NbTaZnO6 (space group P2_12_12); DFT-HSE06; electronic contribution to the dielectric constant 4.49; min ω_opt(Γ) 58 cm^-1; maximum phonon frequency ω_max at Γ (with NAC) 917 cm^-1
AlLu3O6 (space group Cmc2_1); DFT-HSE06; electronic contribution to the dielectric constant 3.58; index of refraction 1.89; birefringence Δn 0.018; reflectance in the transparent region below the gap 0.095; electronic polarizability volume 13.6 Å³ per formula unit
Cr4AlAgSe8 (space group F-43m); DFT-HSE06; electronic contribution to the dielectric constant 9.02; index of refraction 3.00; birefringence Δn 0.000; reflectance in the transparent region below the gap 0.250; electronic polarizability volume 52.3 Å³ per formula unit
Ca2NiSbO6 (space group P-1); DFT-HSE06; electronic contribution to the dielectric constant 5.10; index of refraction 2.26; birefringence Δn 0.250; reflectance in the transparent region below the gap 0.149; electronic polarizability volume 15.7 Å³ per formula unit
K2Hf3O6(O2) (space group C2/m); DFT-HSE06; electronic contribution to the dielectric constant 2.82; min ω_opt(Γ) 71 cm^-1; maximum phonon frequency ω_max at Γ (with NAC) 956 cm^-1
La2SeF4 (space group R-3m); DFT-HSE06; electronic contribution to the dielectric constant 3.90; index of refraction 1.98; birefringence Δn 0.082; reflectance in the transparent region below the gap 0.107; electronic polarizability volume 13.8 Å³ per formula unit
MnBaF5 (space group P2_12_12_1); DFT-HSE06; electronic contribution to the dielectric constant 2.45; index of refraction 1.57; birefringence Δn 0.030; reflectance in the transparent region below the gap 0.049; electronic polarizability volume 7.76 Å³ per formula unit
moganite (silicon dioxide) (space group C2/c); DFT-HSE06; electronic contribution to the dielectric constant 2.33; index of refraction 1.53; birefringence Δn 0.012; reflectance in the transparent region below the gap 0.044; electronic polarizability volume 2.79 Å³ per formula unit; vs lab value: SiO2 (amorphous): electronic permittivity 2.13 (293 K, square of refractive index), refractive index 1.46 (glass); SiO2 (quartz, P3121): size of the birefringence 0.00911 (single crystal, at 589 nm)
barium metavanadate (space group P2_1/c); DFT-HSE06; electronic contribution to the dielectric constant 4.55; index of refraction 2.13; birefringence Δn 0.330; reflectance in the transparent region below the gap 0.131; electronic polarizability volume 15.5 Å³ per formula unit
lithium cobalt silicate (space group Pna2_1); DFT-HSE06; electronic contribution to the dielectric constant 2.87; index of refraction 1.69; birefringence Δn 0.038; reflectance in the transparent region below the gap 0.066; electronic polarizability volume 7.51 Å³ per formula unit
Ni4CaO8 (space group R-3m); r²SCAN+U and HSE06; electronic contribution to the dielectric constant 6.06; ionic dielectric constant 3.94; index of refraction 2.46; birefringence Δn 1.074; reflectance in the transparent region below the gap 0.178; electronic polarizability volume 23.2 Å³ per formula unit
ZrCu2Se2S (space group C2/m); DFT-HSE06; electronic contribution to the dielectric constant 8.29; index of refraction 2.88; birefringence Δn 0.332; reflectance in the transparent region below the gap 0.235; electronic polarizability volume 20.8 Å³ per formula unit